Computed values

| compound | symmetry | theory | phonon contribution to the Helmholtz free energy (T = 50 K) [meV atom⁻¹] | phonon contribution to the Helmholtz free energy (T = 100 K) [meV atom⁻¹] | phonon contribution to the Helmholtz free energy (T = 200 K) [meV atom⁻¹] | phonon contribution to the Helmholtz free energy (T = 298 K) [meV atom⁻¹] | phonon contribution to the Helmholtz free energy (T = 600 K) [meV atom⁻¹] | phonon contribution to the Helmholtz free energy (T = 1000 K) [meV atom⁻¹] |
|---|---|---|---|---|---|---|---|---|
| orthorhombic BaCuCO$_{3}$F$_{2}$ | Pbcm | r²SCAN | 78 | 76 | 64 | 44 | -51 | -230 |
| triclinic AgRhP$_{2}$O$_{8}$ | P$\bar{1}$ | r²SCAN | 86 | 85 | 77 | 62 | -14 | -167 |